Pr₃WO₆(BO₃) (P6₃, hexagonal), (10-10) surface plane, 2 O termination above O, from the bulk band edges by DFT (r2SCAN) (remark: 4f levels left out) → E_vac − E_VBM 7.53 eV
Ti₃PtN (Pm-3m, cubic) by OFR2 → ΔEf -1.32 eV/atom
La₂Pd₃CuSi₄ (P-4m2, tetragonal) by DFT (r2SCAN) → bulk modulus 125 GPa
YAgSn₂Se₄ (P2/m, monoclinic), 119Sn Mössbauer spectrum by r2SCAN+rVV10 → mean IS (vs. CaSnO₃ or SnO₂) 3.91 mm/s
ScGeSi (Cmcm, orthorhombic) by DFT (r2SCAN) → modulus of elasticity in shear 67.1 GPa, Young modulus 161 GPa
RbSrLaBr6 (P-31c) by r2SCAN+rVV10 → energy above the ground-state hull 79 meV atom⁻¹, cohesive energy of the solid 3.98 eV/atom, calculated density 3.60 g/cc
ordered Cs₀.₅Rb₀.₅Li₂As₀.₅P₀.₅ (Pmm2, orthorhombic) by DFT (LDA) → lowest q = 0 optical phonon frequency ν_opt (minus sign if imaginary) 43.98 cm⁻¹
Rb2SbF5 (Cmcm) by hybrid DFT (HSE06) → calculated minimum vertical gap between the valence and conduction bands 6.24 eV, calculated Eg^SOC 6.09 eV, calculated lowest direct bandgap including spin-orbit interaction 6.21 eV
TiPO₄ (C2/c, monoclinic) by r2SCAN+U → width of the fully spin-polarized energy window below the VBM 2.93 eV, width of the fully spin-polarized energy window above the CBM 1.32 eV
amorphous 34.2Ta₂O₅·65.8HfO₂ by r2SCAN+rVV10 (remark: a learned potential made the glass) → mass density (ρ) 8.535 g/cc, Young modulus 115.738 GPa, ⟨CN_cation⟩ 6.106, average distance between bonded atoms 2.043 Å, ΔEf -3.340 eV/atom
MgSc₅N₆ (10-1) (C2/m, monoclinic) by DFT (r2SCAN) (remark: on (10−1), next to N and Sc) → energy barrier for H₂ dissociation from the molecularly adsorbed state (r²SCAN) 0.57 eV, r2SCAN H₂(g) dissociative chemisorption barrier 0.499 eV, H₂ dissociation TS energy (r2SCAN) 0.50 eV
Mg₂GeS₄ (I-42m, tetragonal) by DFT (r2SCAN) → ab-plane effective electron mass 0.99 m_0, electron effective mass along the c axis 0.67 m_0